Computed values

Compound & Space group & Theory & Volume of the conventional unit cell (2 atoms) [Å³] & Volume per atom [Å³] \\
\hline
gamma-molybdenum monocarbide & P$\bar{6}$m2 & MS2 & 20.62 & 10.31 \\